Computed values

AlCaTeBr3 (P3m1) (temperature: 300, carriers: holes, doping: 19) was studied in r²SCAN, where its μ_h (AMSET, 300 K, second-best axis) equals 45 cm²/Vs, its Fröhlich scattering fraction for holes in the impurity-free crystal at 300 K equals 86 %, its deformation potential E_def of the valence band equals 2.5 eV and its ε_inf specified in the AMSET settings equals 3.9. Within r²SCAN, LuSI (Pmmn) (temperature: 300, carriers: holes, doping: 19) is found to have a μ_h (AMSET, 300 K, second-best axis) of 12 cm²/Vs, an electrical conductivity σ computed with AMSET for 10¹⁹ cm⁻³ hole doping at 300 K of 59 S/cm, a deformation potential E_def of the valence band of 2.0 eV and an ε_inf specified in the AMSET settings of 4.7. Within r²SCAN, CuAlTeSe (Pmm2) (temperature: 300, carriers: holes, doping: 19) is found to have a μ_h (AMSET, 300 K, second-best axis) of 66 cm²/Vs, a Fröhlich scattering fraction for holes in the impurity-free crystal at 300 K of 92 %, an AMSET carrier mobility at a p-type doping level of 10¹⁹ cm⁻³ and T = 300 K of 75 cm²/Vs, an electrical conductivity σ computed with AMSET for 10¹⁹ cm⁻³ hole doping at 300 K of 120 S/cm, a maximum p-type thermoelectric figure of merit at 300 K (assumed κ_L) of 0.41 and a deformation potential E_def of the valence band of 2.1 eV. Within r²SCAN, ThLi2N2 (P-3m1) (temperature: 300, carriers: holes, doping: 19) is found to have a μ_h (AMSET, 300 K, second-best axis) of 52 cm²/Vs, a Fröhlich scattering fraction for holes in the impurity-free crystal at 300 K of 98 %, an AMSET carrier mobility at a p-type doping level of 10¹⁹ cm⁻³ and T = 300 K of 48 cm²/Vs, an electrical conductivity σ computed with AMSET for 10¹⁹ cm⁻³ hole doping at 300 K of 77 S/cm, a maximum p-type thermoelectric figure of merit at 300 K (assumed κ_L) of 0.36 and a deformation potential E_def of the valence band of 1.7 eV. ZnBe4S5 (Cm) (temperature: 300, bands: hse06, carriers: holes, doping: 19) was studied in AMSET (r2SCAN's bands fitted to HSE06's, with spin-orbit coupling), where its μ_h (AMSET, 300 K, second-best axis) equals 59 cm²/Vs, its Fröhlich scattering fraction for holes in the impurity-free crystal at 300 K equals 84 %, its intrinsic hole–polar-phonon scattering rate at 300 K equals 21.8 per ps, its electrical conductivity σ computed with AMSET for 10¹⁹ cm⁻³ hole doping at 300 K equals 64 S/cm and its Seebeck coefficient calculated with AMSET at 300 K and a hole concentration of 10¹⁹ cm⁻³ equals 308 μV/K.